Computed values

1. AgI (Fm-3m): DFT (PBE) unit cell volume 233.2 Å³, number of atoms in the cell 8
2. TiBi2 intermetallic (Pnma): DFT (PBEsol) unit cell volume 287.5 Å³, number of atoms in the cell 12
3. HfZr3Cr2Mn6 intermetallic (R3m): DFT (PBEsol) unit cell volume (hexagonal axes) 504.3 Å³, number of formula units Z 3
4. Ta6NiPt intermetallic (Pm-3): HSE06 hybrid DFT unit cell volume (8 atoms) 133.9 Å³, volume per atom 16.74 Å³
5. TiV5Cr2 intermetallic (I4/mmm): PET-OMat-S (machine-learned potential) unit cell volume 212.2 Å³, number of formula units Z 2
6. TiNbN3 (Cmcm): r2SCAN meta-GGA unit cell volume 198.6 Å³, number of formula units Z 4
7. Pb2FeTeO6 (Fm-3m): SevenNet-l3i5 (machine-learned potential) unit cell volume 540.9 Å³, number of atoms in the cell 40
8. Rb3CrO8 (I-42m): r2SCAN meta-GGA unit cell volume (Z = 2) 379.4 Å³
9. 2H-tungsten diselenide: r2SCAN+rVV10 unit cell volume (6 atoms) 124.0 Å³
10. FeP4 (P21/c): r2SCAN meta-GGA unit cell volume 142.8 Å³, number of formula units Z 2
11. Zr6SiSb2 (P-6): r2SCAN meta-GGA unit cell volume (Z = 1) 196.9 Å³
12. Al2Ga2NP3 (P3m1): DFT (PBEsol) unit cell volume (Z = 1) 141.4 Å³
13. NbCoIrGa intermetallic (I-4m2): r2SCAN meta-GGA unit cell volume (Z = 2) 111.8 Å³
14. RbK3Na4S4 (I4mm): MACE-MPA-0 (machine-learned potential) unit cell volume 649.0 Å³, number of atoms in the cell 24
15. TiSiP (P4/nmm): DFT-LDA unit cell volume (Z = 2) 84.68 Å³
16. Ag2BaGeS4 (I-42m): SevenNet-l3i5 (machine-learned potential) unit cell volume (Z = 2) 392.3 Å³, volume per atom 24.52 Å³
17. Hg2CdTeSSe (P2_1): DFT (PBEsol) unit cell volume 349.5 Å³, number of atoms in the cell 12
18. Hf3NbO8 (hafnium niobium oxide) (P-4m2): PET-OMat-S (machine-learned potential) unit cell volume 134.1 Å³, number of atoms in the cell 12
19. Cr2SeTe (P-3m1): PET-OMat-S (machine-learned potential) unit cell volume 171.1 Å³, number of formula units Z 2
20. Ga3P2As (P3m1): rSCAN unit cell volume 127.8 Å³, number of atoms in the cell 6
21. VCs2I5Br (I4mm): HSE06 hybrid DFT unit cell volume 785.3 Å³, number of formula units Z 2
22. Ti7MoC16O48 (P-1): r2SCAN meta-GGA unit cell volume (72 atoms) 835.9 Å³, volume per atom 11.61 Å³
23. AlTa3C2 MAX phase: PET-MAD-S 1.6 (machine-learned potential) unit cell volume (12 atoms) 157.8 Å³, volume per atom 13.15 Å³
24. TiTaCN (P-6m2): SevenNet-0 (machine-learned potential) unit cell volume (Z = 2) 86.48 Å³